Computed values

[DFT (PBEsol)] orthorhombic GeNi5 in Cmmm: unit cell volume = 128.9 Å³, number of formula units Z = 2, volume per atom = 10.74 Å³
[DFT (PBE)] elpasolite Cs2F6LuNa: unit cell volume (40 atoms) = 766.4 Å³
[MACE-MPA-0 (machine-learned potential)] TaV6N7 in R-3: unit cell volume (hexagonal axes, Z = 3) = 375.2 Å³
[DFT (r2SCAN)] monoclinic La2O6TaV in P21/c: unit cell volume = 258.2 Å³, number of atoms in the cell = 20
[LAK] tetragonal N2ScY in P4/mmm: unit cell volume (Z = 1) = 53.88 Å³
[DFT-LDA] monoclinic CuInSTe in Cc: unit cell volume (16 atoms) = 382.5 Å³
[PET-MAD-S 1.6 (machine-learned potential)] InGa2Sb3As2P4 in P1: unit cell volume (Z = 1) = 297.1 Å³, volume per atom = 24.76 Å³
[DFT (PBE)] cubic K2ReI6 (potassium hexaiodorhenate) in Fm-3m: unit cell volume = 1514 Å³, number of atoms in the cell = 36
[DFT (r2SCAN)] SrCu2O2 in I41/amd: unit cell volume (Z = 4) = 293.0 Å³, volume per atom = 14.65 Å³
[SevenNet-0 (machine-learned potential)] tetragonal FeMn2Pd9 in P4/mmm: unit cell volume = 181.1 Å³, number of formula units Z = 1
[DFT (r2SCAN)] tetragonal AgGa3Y4 in P4/mmm: unit cell volume = 184.6 Å³, number of formula units Z = 1
[CHGNet 0.3.0 (machine-learned potential)] cubic F6FeTa in Fm-3m: unit cell volume (Z = 4) = 547.8 Å³